First-principles data

* Br8PbRb6 [R-3, rhombohedral]: r²SCAN+rVV10 nearest-neighbour Pb–Br distance 3.03 Å, nearest-neighbour Rb–Br distance 3.41 Å
* B4MgSn [P6/mmm, hexagonal]: DFT (LDA) mean density of states in a window of roughly ±0.2 eV centred on EF 0.293 states/eV per atom
* La2Pt8Si [Amm2]: DFT (r2SCAN) bare conduction-electron plasma energy Ep 3.88 eV, minimum unscreened plasma energy over polarizations 3.11 eV, lowest-energy plasmon 12.59 eV, negative of the ratio of the real to the imaginary part of the permittivity at 633 nm 0.24, solar-weighted absorptance of an optically thick sample 39 %, fraction of daylight transmitted by a 10-nm-thick film 21 %
* Sr6MnN5 [P63/mcm]: r²SCAN and HSE06 band center of the strongest IR absorption 668 cm^-1, infrared intensity IIR of the strongest IR-active phonon 3135 km/mol, sum of IR intensities 9653 km/mol, max. polar LO freq. 721 cm^-1
* wurtzite AlAs, N_As: r²SCAN with HSE06 band edges (−/0) CTL above the VBM 2.35 eV, (−/0) CTL below the CBM 0.05 eV
* Cd3Se2Te3Zn2 [Imm2, orthorhombic], +1% isotropic strain within the (010) plane: DFT (r2SCAN) volume 30.2 Å^3/atom
* La2O11Te4 [C2/c, monoclinic], temp. 600 K: DFT (r2SCAN) lattice contribution to the thermal conductivity parallel to a 1.3 W/m-K, phonon thermal conductivity along b 0.98 W/m-K, κL,c 1.1 W/m-K
* AgCd3F12Rb4 [Im-3m, cubic]: DFT (r2SCAN) mean Bader atomic volume of rubidium 25.6 Å³, mean Bader atomic volume of silver 14.5 Å³, mean Bader atomic volume of cadmium 13.7 Å³, mean Bader atomic volume of fluorine 15.4 Å³